DFT results

| formula | symmetry | method | remark | result |
|---|---|---|---|---|
| ZnGa3 | Cm | r²SCAN | - | magnetic moment 0.00 μB per formula unit |
| Na7Co2O6 | C2/c | RPBE | in its own antiferromagnetic order | total magnetic moment 0.00 μB/formula unit |
| AgGaSeS | Cc | r²SCANh | - | total magnetization per formula unit 0.00 μB |
| CuFe2Se4 | C2/m | r²SCAN+rVV10 | another spin order may be lower | magnetic moment 5.54 μB/formula unit |
| Cd3FeGe2O8 | Pmc21 | r²SCAN | another spin order may be lower | net magnetic moment 4.10 μB per formula unit |
| Cs4Ag2VPS8 | P-1 | HSE06 | - | total magnetic moment 0.00 μB/formula unit |
| CrP2O7 | C2/c | r²SCAN+U | - | magnetic moment 2.0 μB per formula unit |
| TaZrCrRu | P4mm | r²SCAN+rVV10 | another spin order may be lower | magnetic moment 0.78 μB/formula unit |
| Y2AlGe2 | Immm | r²SCAN | - | magnetic moment 0.00 μB/formula unit |
| ScNi2Al | Fm-3m | r²SCAN | - | magnetic moment 0.00 μB per formula unit |
| CaMg2Al6O12 | P-6 | r²SCAN | - | total spin moment per formula unit 0.00 μB |
| BaSb2O6 (barium antimonate) | P-31m | r²SCAN | - | total spin moment per formula unit 0.00 μB |
| BaTi(AsO4)2 | C2/m | HSE06 | - | magnetic moment 0.00 μB/formula unit |
| GaAlSb2 | P-4m2 | r²SCAN | - | total magnetization per formula unit 0.00 μB |
| HfTiV2O8 | Pm | HSEsol | another spin order may be lower | magnetic moment 2.00 μB/formula unit |
| Fe3Al4 | I4/mmm | PBEsol | - | total magnetic moment per formula unit 3.14 μB |
| TiNbCu4Al2 | P4/mmm | MS0 | doubtful; another spin order may be lower | total spin moment 1.12 μB per formula unit |
| Ag3ICl2 | Cmcm | PBEsol | - | magnetic moment 0.00 μB per formula unit |
| Ti5Co3 | P4/mmm | LDA | doubtful: the result may owe much to the strain of another method's geometry | net magnetic moment 0.34 μB per formula unit |
| MnRu3Si4 | Im-3m | r²SCAN | - | total magnetic moment 0.00 μB/formula unit |
| K2Ni3O2(AsO4)2 | R-3m | r²SCAN+U | the magnetic order is undecided | total magnetic moment 1.76 μB per formula unit |
| Li3Cu2Cr5Se10 | R3m | r²SCAN+rVV10 | the magnetic order is undecided | total spin moment per formula unit 15.01 μB |
| Li3Mg3Al2Si | P-62m | r²SCAN | - | total magnetic moment 0.00 μB per formula unit |
| VSbO5 | C2/c | r²SCAN | - | magnetic moment per formula unit 0.00 μB |
| Ca2Er6P7 | Fm-3m | r²SCAN | 4f moments left out | magnetic moment per formula unit 0.94 μB |
| CuAl3O6 | R3 | PBE | - | magnetic moment per formula unit 0.00 μB |
| Ca3AsCl3 | Pm-3m | rev-vdW-DF2 | - | total magnetization per formula unit 0.00 μB |
| MnFe4Pt5 | P2/m | r²SCAN+rVV10 | not the ground state | total spin moment 18.30 μB per formula unit |
| PuGaSn | P6/mmm | r²SCAN | another spin order may be lower | total magnetic moment 5.64 μB per formula unit |
| Li2Ni(CO3)2·4H2O | P21/c | r²SCAN+U+rVV10 | - | magnetic moment 2.00 μB/formula unit |
| Sr2CrSnO6 | Fm-3m | r²SCAN | another spin order may be lower | total magnetic moment 2.0 μB per formula unit |
| Heusler Co2FeGa | - | revTPSS | - | magnetic moment per formula unit 5.01 μB |